Calculated properties

Compound & Method & Remark & Result \\
\hline
Co(0001) on CaTiO3(100) (orthorhombic perovskite structure) & r2SCAN+rVV10 & this method failed a lab check: a work of adhesion's change between two substrates & work of separation 1.29 J/m²; work of adhesion (at most twice the metal's surface energy) 1.29 J/m²; contact angle 120 degrees \\
film of cubic HfW₂(111) on tetragonal CrO₂(101) & r2SCAN+rVV10 & - & work of separation 5.26 J/m²; shortest distance across 2.04 Å; contact potential -2.07 eV \\
film of rhombohedral Ga₂O₃(101̄1) on orthorhombic YAlO₃(110) & r2SCAN+rVV10 & - & work of separation 2.90 J/m²; shortest distance across 1.85 Å; interface dipole 1.00 eV \\
Pb(111) on top of NbC(001) & r2SCAN+rVV10 & - & work of separation 1.02 J/m²; work of adhesion (at most twice the metal's surface energy) 0.931 J/m²; contact angle 0 degrees; spacing 2.74 Å \\